SevenNet-l3i5 (machine-learned potential) predicts that TaCr2N in Cmmm (remark: doubtful: it relaxed to a cell whose proportions differ from the given one's by over 8%) has a lowest ω_opt(Γ) (< 0 if imaginary) of -68.49 cm⁻¹.